DFT-r2SCAN predicts that the (110) surface of In$_{2}$CdGeAs$_{4}$ in I-42m, no. 121 has a non-dissociative NH$_{3}$ adsorption energy with the r2SCAN functional of -1.02 eV.